MACE-MPA-0 (machine-learned potential) predicts that In4NAs3 in Amm2, No. 38 (-1.5% (001) biaxial strain) has a minimum optical phonon frequency ω_min at the Γ point (imaginary modes negative) of 43.39 cm-1.
PBEsol gives BaAg2Se2 (barium silver selenide) in I4_1/amd, No. 141 a minimum optical phonon frequency ω_min at the Γ point (imaginary modes negative) of 10.92 cm-1.